DFT results

the RPA on two polymorphs (on r²SCAN's orbitals) gives cubic BN an E_RPA − E_RPA(other polymorph) of -14 meV/atom.